## LaInGeS4 in P2_1, #4, missing sulfur atom, 2a site (0.41, 0.52, 0.64), most favorable growth conditions for the defect
r2SCAN+rVV10 with HSE06 band edges results
remark: further charges may be stable
formation energy at the VBM for charge state +1: 0.78 eV
formation energy at the VBM for charge state 0: 1.06 eV

## delta-GaSe in P6_3mc, #186, interstitial hydrogen atom, under the most favorable growth conditions for the defect
r2SCAN+rVV10 with HSE06 band edges results
formation energy at the VBM for charge state +1: 1.13 eV
formation energy at the VBM for charge state 0: 2.19 eV
formation energy at the VBM for charge state -1: 2.59 eV

## SnTa2O6 in C2/c, In on Sn's site, in the growth that favours it most
r2SCAN with HSE06 band edges results
formation energy at the VBM for charge state +1: 0.14 eV
formation energy at the VBM for charge state 0: 1.06 eV
formation energy at the VBM for charge state -1: 2.46 eV

## Zn3BeO4 in Pmn21, O vacancy, site 4b at 0.22 0.68 0.6, in the growth that favours it most
r2SCAN with HSE06 band edges results
remark: further charges may be stable
formation energy at the VBM for charge state +2: -2.73 eV
formation energy at the VBM for charge state +1: -0.62 eV
formation energy at the VBM for charge state 0: 1.05 eV

## CdZnS2 in Pmc2_1, #26, missing sulfur atom, 2a site (0, 0.18, 0.39), most favorable growth conditions for the defect
r2SCAN with HSE06 band edges results
remark: further charges may be stable
formation energy at the VBM for charge state +2: -1.00 eV
formation energy at the VBM for charge state +1: 0.59 eV
formation energy at the VBM for charge state 0: 1.52 eV

## Ruddlesden-Popper SrLa2Al2O7, magnesium substitutional on aluminum, under the most favorable growth conditions for the defect
r2SCAN with HSE06 band edges results
remark: further charges may be stable
formation energy at the VBM for charge state +1: 1.69 eV
formation energy at the VBM for charge state 0: 1.00 eV
formation energy at the VBM for charge state -1: 1.90 eV

## ZnZrNb2O8 in P2, Zn vacancy, in the growth that favours it most
r2SCAN with HSE06 band edges results
formation energy at the VBM for charge state +3: -0.21 eV
formation energy at the VBM for charge state +1: 2.41 eV
formation energy at the VBM for charge state 0: 4.32 eV
formation energy at the VBM for charge state -2: 6.32 eV

## HgCdO2 in C2/m, #12, antisite mercury on the cadmium sublattice, at the chemical potentials of the host's decomposition phases
r2SCAN with HSE06 band edges results
remark: The perfect crystal gains by a distortion that a defect or a carrier set off in another calculation, so it is probably unstable at 0 K, and these numbers are for the undistorted form
formation energy at the VBM for charge state +1: 0.31 eV
formation energy at the VBM for charge state 0: 0.63 eV

## stannite-type Cu2CdSnTe4, lithium substitutional on cadmium, under the most favorable growth conditions for the defect
r2SCAN+rVV10 with HSE06 band edges results
formation energy at the VBM for charge state 0: 0.41 eV
formation energy at the VBM for charge state -1: 0.45 eV

## K4GeSe4 in P-43n, #218, missing germanium atom, 6c position, (x, y, z) = (0.25, 0.5, 0), growth chemical potentials minimizing the defect's E_form
r2SCAN+rVV10 with HSE06 band edges results
remark: further charges may be stable
formation energy at the VBM for charge state +2: -0.21 eV
formation energy at the VBM for charge state +1: 0.27 eV
formation energy at the VBM for charge state 0: 1.57 eV
formation energy at the VBM for charge state -1: 3.74 eV
formation energy at the VBM for charge state -2: 5.83 eV
formation energy at the VBM for charge state -3: 9.07 eV

## SrSnF6 in Fm-3m, F vacancy, in the growth that favours it most
r2SCAN with HSE06 band edges results
formation energy at the VBM for charge state +1: -3.27 eV
formation energy at the VBM for charge state 0: 1.90 eV
formation energy at the VBM for charge state -1: 8.22 eV

## Ta2Pt3Se8 in Pbam, #55, antisite tantalum on the platinum sublattice, 2a site (0, 0, 0), most favorable growth conditions for the defect
r2SCAN with HSE06 band edges results
formation energy at the VBM for charge state +3: -0.05 eV
formation energy at the VBM for charge state +2: 0.06 eV
formation energy at the VBM for charge state +1: 0.61 eV
formation energy at the VBM for charge state 0: 1.74 eV

## tetragonal BaTiO3 in P4mm, #99, missing barium atom, under the most favorable growth conditions for the defect
r2SCAN with HSE06 band edges results
remark: By its imaginary polar vibration the perfect crystal would distort at 0 K, and these numbers are for the undistorted form
formation energy at the VBM for charge state +2: 2.71 eV
formation energy at the VBM for charge state +1: 3.19 eV
formation energy at the VBM for charge state -2: 4.77 eV

## ZnSiAsP in Cc, Al on Zn's site, in the growth that favours it most
r2SCAN with HSE06 band edges results
formation energy at the VBM for charge state +1: -0.56 eV
formation energy at the VBM for charge state 0: 1.22 eV
formation energy at the VBM for charge state -1: 3.46 eV

## ScGa3N4 in Cm, #8, missing scandium atom, under the most favorable growth conditions for the defect
r2SCAN with HSE06 band edges results
remark: further charges may be stable
formation energy at the VBM for charge state -3: 12.57 eV

## Cu2CdSiTe2Se2 in Fmm2, #42, indium substitutional on cadmium, under the most favorable growth conditions for the defect
r2SCAN+rVV10 with HSE06 band edges results
formation energy at the VBM for charge state +1: -0.01 eV
formation energy at the VBM for charge state 0: 1.02 eV
formation energy at the VBM for charge state -1: 2.14 eV

## orthorhombic perovskite LaTmO3, lanthanum self-interstitial, under the most favorable growth conditions for the defect
r2SCAN with HSE06 band edges results
remark: further charges may be stable
formation energy at the VBM for charge state -3: 22.82 eV

## CaAgP in P-62m, #189, erbium substitutional on calcium, under the most favorable growth conditions for the defect
r2SCAN with HSE06 band edges results
formation energy at the VBM for charge state +1: 0.72 eV
formation energy at the VBM for charge state 0: 0.87 eV

## Sr2CuGaO3S in P4/nmm, #129, missing copper atom, under the most favorable growth conditions for the defect
r2SCAN with HSE06 band edges results
formation energy at the VBM for charge state 0: 0.86 eV
formation energy at the VBM for charge state -1: 0.96 eV

## B-Ta2O5 in C2/c, #15, carbon substitutional on oxygen, Wyckoff position 8f (0.11, 0.45, 0.97), at the chemical potential limit most favorable to the defect
r2SCAN with HSE06 band edges results
formation energy at the VBM for charge state +4: -7.78 eV
formation energy at the VBM for charge state +3: -4.56 eV
formation energy at the VBM for charge state +2: -1.88 eV
formation energy at the VBM for charge state +1: 1.35 eV
formation energy at the VBM for charge state -1: 7.94 eV
formation energy at the VBM for charge state -2: 11.09 eV

## Sr3CaHf4O12 in Pm, #6, lithium substitutional on strontium, 1a site (0.48, 0, 0.51), most favorable growth conditions for the defect
r2SCAN with HSE06 band edges results
formation energy at the VBM for charge state +1: 1.70 eV
formation energy at the VBM for charge state 0: 2.23 eV
formation energy at the VBM for charge state -1: 3.09 eV

## MgZrIrIn in F-43m, #216, carbon substitutional on indium, under the most favorable growth conditions for the defect
r2SCAN with HSE06 band edges results
formation energy at the VBM for charge state +1: 4.12 eV
formation energy at the VBM for charge state 0: 3.81 eV
formation energy at the VBM for charge state -1: 3.85 eV

## Ca2SiSe4 in Pnma, Si on Se's site, site 8d at 0.17 0.54 0.26, in the growth that favours it most
r2SCAN+rVV10 with HSE06 band edges results
remark: further charges may be stable
formation energy at the VBM for charge state +4: 0.44 eV
formation energy at the VBM for charge state +3: 1.11 eV
formation energy at the VBM for charge state +2: 1.31 eV
formation energy at the VBM for charge state +1: 2.22 eV
formation energy at the VBM for charge state 0: 3.55 eV
formation energy at the VBM for charge state -1: 5.89 eV

## KAsF6 in R-3m, #166, sulfur substitutional on fluorine, under the most favorable growth conditions for the defect
r2SCAN with HSE06 band edges results
remark: further charges may be stable
formation energy at the VBM for charge state +3: -4.75 eV
formation energy at the VBM for charge state +2: -3.08 eV
formation energy at the VBM for charge state 0: 2.21 eV
formation energy at the VBM for charge state -1: 7.98 eV